Computed values

Within r2SCAN, Sn4PtY2 in Amm2, No. 38 is found to have a density of electronic states at εF of 0.29 per eV per atom.
Within r2SCAN, PtCo2Se4 in Fd-3m, No. 227 is found to have a density of electronic states at εF of 0.43 per eV per atom.
Within r2SCAN+rVV10, CoCa in R-3m, No. 166 is found to have a density of electronic states at εF of 0.50 per eV per atom.
Ru2Lu in P6_3/mmc, No. 194 was studied in r2SCAN, where its density of electronic states at εF equals 1.00 per eV per atom.
RuGd2Li in Fm-3m, No. 225 was studied in r2SCAN, where its density of electronic states at εF equals 0.47 per eV per atom.
Ti2Ru3Sn in P4/mmm was studied in r2SCAN, where its density of electronic states at εF equals 0.21 per eV per atom.
GaPt4Sc2Si in Amm2, No. 38 was studied in r2SCAN, where its density of electronic states at εF equals 0.26 per eV per atom.
Within r2SCAN, GaTi2N MAX phase is found to have a density of electronic states at εF of 0.41 per eV per atom.
Within r2SCAN, Fe2Tb2Si2C in C2/m, No. 12 is found to have a density of electronic states at εF of 0.33 per eV per atom.
Within r2SCAN+rVV10, AgPbBr4 in P21/c is found to have a density of electronic states at εF of 0.72 per eV per atom.
Within r2SCAN, Al12RhSc4 in Im-3m, No. 229 is found to have a density of electronic states at εF of 0.31 per eV per atom.
Within r2SCAN, Zn7Mg12Sr2 in P-6, No. 174 is found to have a density of electronic states at εF of 0.41 per eV per atom.
Al4Rh2LaSr in Amm2, No. 38 was studied in r2SCAN, where its density of electronic states at εF equals 0.46 per eV per atom.
Al6W in Cmcm, No. 63 was studied in r2SCAN, where its density of electronic states at εF equals 0.36 per eV per atom.
InHf3CN in P-3m1, No. 164 was studied in r2SCAN, where its density of electronic states at εF equals 0.30 per eV per atom.
Pt2ThKSb2 in P-3m1, No. 164 was studied in r2SCAN+rVV10, where its density of electronic states at εF equals 0.29 per eV per atom.
Within r2SCAN+rVV10, ZnIrBa2N in P4/mmm, No. 123 is found to have a density of electronic states at εF of 0.44 per eV per atom.
Within r2SCAN, ordered PdSn0.5Ge0.5 in Pmc2_1, No. 26 is found to have a density of electronic states at εF of 0.27 per eV per atom.
Within r2SCAN, AgPdSnSe4 in Imma is found to have a density of electronic states at εF of 0.34 per eV per atom.
Zr6Si2P in P-62m, No. 189 was studied in r2SCAN, where its density of electronic states at εF equals 0.26 per eV per atom.
Within r2SCAN, CuIrTiMg in F-43m, No. 216 is found to have a density of electronic states at εF of 0.56 per eV per atom.
Within r2SCAN, RhAu2Zn2 in Cmmm is found to have a density of electronic states at εF of 0.23 per eV per atom.
Within r2SCAN, Al2ZnPtLa in P4/nmm, No. 129 is found to have a density of electronic states at εF of 0.52 per eV per atom.
Within r2SCAN, Bi2Zr6Hf in P-62m, No. 189 is found to have a density of electronic states at εF of 0.56 per eV per atom.
Pt6Mn2B in Fm-3m, No. 225 was studied in r2SCAN, where its density of electronic states at εF equals 0.41 per eV per atom.
Ba2RhPd3Ge4 in P-4m2 was studied in r2SCAN, where its density of electronic states at εF equals 0.59 per eV per atom.
Within r2SCAN, Pt9Cr2Sb in P4/mmm, No. 123 is found to have a density of electronic states at εF of 1.00 per eV per atom.
Within r2SCAN+rVV10, Ba2AgGaN in P21/m is found to have a density of electronic states at εF of 0.42 per eV per atom.
Within r2SCAN, TaV6Mo2 in C2/m is found to have a density of electronic states at εF of 1.18 per eV per atom.
AlNi3YB in P6/mmm, No. 191 was studied in r2SCAN, where its density of electronic states at εF equals 0.63 per eV per atom.
Cd4Pt in Im-3m, No. 229 was studied in r2SCAN, where its density of electronic states at εF equals 0.23 per eV per atom.
AuFeY2C in P4/mmm, No. 123 was studied in r2SCAN, where its density of electronic states at εF equals 0.36 per eV per atom.